Formula & Functional & Best power factor with holes, as a mean over directions, by a model fitted to full matrix elements [μW/(cm K²)] \\
\hline
B3 magnesium selenide & a model fitted to full electron-phonon transport (PBEsol, on bands fitted to HSE06's, with spin-orbit coupling) & 5.7 \\